formula, space group, theory, remark, result
Ti4NiGe3, "I4/mcm, no. 140", PET-OMat-S (machine-learned potential), -, unit cell volume 485.3 Å³; number of formula units Z 4
KBiPb2O6, "I-42m, no. 121", r²SCAN, doubtful, unit cell volume 294.2 Å³; number of atoms in the cell 20; volume per atom 14.71 Å³
RbK2CrH6, "Fm-3m, no. 225", r²SCAN, -, volume of the unit cell (Z = 4) 651.2 Å³
In2Ga3N5, R3m, LDA, -, cell volume V (hexagonal axes) 384.2 Å³; number of atoms in the cell 30
ordered HgS0.5Se0.5, "R-3m, no. 166", MACE-MPA-0 (machine-learned potential), -, volume of the unit cell (hexagonal axes) 279.1 Å³; number of atoms in the cell 12
Mn4Pt3CuSb4, "P-43m, no. 215", r²SCAN, -, unit cell volume (Z = 1) 236.5 Å³; volume per atom 19.71 Å³
AlIn3O4Cl4, "Fmm2, no. 42", SevenNet-0+D3(BJ) (machine-learned potential), -, cell volume 903.5 Å³; number of formula units Z 4
Mn2FeCoAl2, "P4mm, no. 99", N12, -, unit cell volume 67.69 Å³; number of atoms in the cell 6
ScInSe2O8, "P-3m1, no. 164", r²SCAN, -, cell volume V 205.6 Å³; number of formula units Z 1
BaSc2FeO6, "R-3, no. 148", MACE-MPA-0 (machine-learned potential), -, volume of the conventional unit cell (hexagonal axes) 435.3 Å³; number of atoms in the cell 30
Pb2Ge3C, "Cm, no. 8", HSE, -, volume of the unit cell (Z = 2) 285.1 Å³; volume per atom 23.76 Å³
CoCu2Al3, "P4/mmm, no. 123", PET-OMat-S (machine-learned potential), -, unit-cell volume (6 atoms) 75.95 Å³
Ba2SI2, "C2/m, no. 12", rVV10, -, unit cell volume 423.2 Å³; number of atoms in the cell 10; volume per atom 42.32 Å³
Ba2CdH6, P-3m1, GGA-PBEsol, -, cell volume (Z = 1) 124.8 Å³
Mo2GaC MAX phase, "P63/mmc, no. 194", rVV10, -, cell volume V (Z = 2) 109.3 Å³; volume per atom 13.66 Å³
TiTaWCo, F-43m, MACE-MPA-0 (machine-learned potential), -, unit cell volume 243.3 Å³; number of atoms in the cell 16; volume per atom 15.20 Å³
CoCu, "P-6m2, no. 187", SevenNet-0 (machine-learned potential), -, cell volume (Z = 1) 22.87 Å³
Al3B2P4As, "Cm, no. 8", HSE, -, unit cell volume (20 atoms) 338.8 Å³
ReTc2O6, "P21, no. 4", r²SCAN, -, unit-cell volume 189.0 Å³; number of atoms in the cell 18; volume per atom 10.50 Å³
NbCo4Ir, "F-43m, no. 216", r²SCAN, -, unit cell volume 297.4 Å³; number of formula units Z 4
Mo, Im-3m, LDA, -, volume of the conventional unit cell (2 atoms) 30.23 Å³; volume per atom 15.12 Å³
Ti8CuNi2Pt, "I4/mmm, no. 139", GGA-PBEsol, -, volume of the conventional unit cell (Z = 2) 352.0 Å³; volume per atom 14.67 Å³
MgHfN2, "R-3m, no. 166", SCAN0, -, "unit cell volume (hexagonal axes, Z = 3) 131.0 Å³; volume per atom 10.91 Å³"
Ru, Fm-3m, GGA-PBE, -, unit cell volume 55.32 Å³; number of atoms in the cell 4; volume per atom 13.83 Å³